First-principles data

| compound | symmetry | theory | theoretical smallest direct gap including spin–orbit coupling (SOC) [eV] |
|---|---|---|---|
| Rb8Sb2Po | Immm | r2SCAN+rVV10 | 0.68 |
| NbHTe2 | R3m | r2SCAN+rVV10 | 1.52 |
| Ag2PbMgCl6 (silver lead magnesium chloride) | R3 | r2SCAN+rVV10 | 2.99 |
| RbNaTeBr6 | P312 | r2SCAN+rVV10 | 2.47 |
| RbMgAuTe2 | Cmme | r2SCAN+rVV10 | 2.33 |
| Rb2KHfOF5 | I4mm | r2SCAN meta-GGA | 5.08 |
| SbS2 | C2/m | r2SCAN+rVV10 | 1.58 |
| TiSnF6 (titanium tin fluoride) | C2/m | r2SCAN meta-GGA | 2.74 |